First-principles data

| Formula | Space group | Functional | Result |
|---|---|---|---|
| C4H14Al2N2O10P2 | P21/c | r²SCAN+rVV10 | average phonon frequency of the N atoms 797 cm^-1; average phonon frequency of the H atoms 1734 cm^-1; average phonon frequency of the Al atoms 450 cm^-1; average phonon frequency of the C atoms 841 cm^-1; average phonon frequency of the P atoms 652 cm^-1; average phonon frequency of the O atoms 516 cm^-1 |
| La₃YO₆ | Ia3̄ | r²SCAN | average phonon frequency of the La atoms 145 cm^-1; average phonon frequency of the Y atoms 176 cm^-1; average phonon frequency of the O atoms 344 cm^-1 |
| Sr₂LaBiO₆ | R3̄ | r²SCAN | average phonon frequency of the Sr atoms 122 cm^-1; average phonon frequency of the La atoms 145 cm^-1; average phonon frequency of the Bi atoms 163 cm^-1; average phonon frequency of the O atoms 346 cm^-1 |
| ScCoAl5 | P4/mmm | r²SCAN | average phonon frequency of the Sc atoms 239 cm^-1; average phonon frequency of the Co atoms 225 cm^-1; average phonon frequency of the Al atoms 271 cm^-1 |